| Crystal | Symmetry | Theory | Mean atomic volume [Å3/atom] |
|---|---|---|---|
| Sc4SeS3 | P6_3/mmc | r2SCAN | 18.3 |